Q: What does r2SCAN meta-GGA give for Nb₂O₆SrTi₂ (space group P4/mmm)?
A: The total magnetic moment per formula unit is 0.00 μB.

Task: estimate the r2SCAN meta-GGA result for Ge₂Pa₃ (space group P4/mbm).
Answer: net moment 0.00 μB/formula unit

Q: What does M08-SO give for CoCl2 (space group Fm-3m) (remark: not the ground state)?
A: The magnetic moment is 3.0 μB/formula unit.

Task: estimate the PBE+U result for CrLa₂O₆V (space group P4/mmm) (remark: another spin order may be lower).
Answer: magnetic moment per formula unit 5.0 μB

Task: estimate the r2SCAN meta-GGA result for terbium niobate (TbNbO₄) (space group C2/c) (remark: 4f moments left out).
Answer: net moment per formula unit 0.00 μB

Task: estimate the r2SCAN meta-GGA result for CoCu (space group Pm3̄m) (remark: another spin order may be lower).
Answer: magnetic moment 1.79 μB/formula unit

Q: What does r²SCAN+D3(BJ)-ATM give for SSe₇V₂W₂ (space group P3m1) (remark: another spin order may be lower)?
A: The net magnetic moment is 1.95 μB per formula unit.

Task: estimate the HSE06 hybrid DFT result for magnesium indium sulfide (MgIn₂S₄) (space group I4̄2m).
Answer: net magnetic moment 0.00 μB/formula unit

Q: What does r²SCAN+rVV10 give for cesium oxide (Cs₂O) (space group P3̄m1)?
A: The magnetic moment per formula unit is 0.00 μB.

Q: What does PW91 give for Ba₂NbO₆Ru (space group P4/mmm) (remark: another spin order may be lower)?
A: The total magnetic moment is 1.36 μB/formula unit.

Q: What does WC give for F₃RbV (space group Pm3̄m)?
A: The net moment is 0.00 μB/formula unit.

Q: What does r²SCAN+rVV10 give for CsGaSb₄Se₁₂Si₂ (space group I4̄2d)?
A: The total magnetization is 0.00 μB per formula unit.

Q: What does r²SCAN+rVV10 give for Cl₃ISc (space group C2/m)?
A: The net moment is 0.00 μB/formula unit.

Task: estimate the HSE06 hybrid DFT result for BrCuO₂Sr₂ (space group R3̄m).
Answer: magnetic moment 0.00 μB per formula unit

Task: estimate the r2SCAN meta-GGA result for Cs3CuBr2F3 (space group P2/m).
Answer: total magnetic moment per formula unit 0.00 μB

Q: What does r²SCAN+rVV10 give for AsBe₂Br (space group Pna2₁)?
A: The magnetic moment is 0.00 μB/formula unit.